Computed values

Within r²SCAN, Bi4Cu3La3 in I-43d is found to have a volume of the conventional unit cell (40 atoms) of 1025 Å³.
Within r²SCAN, Th3KAs4 in R-3m is found to have a volume of the unit cell (hexagonal axes) of 714.5 Å³ and a number of atoms in the cell of 24.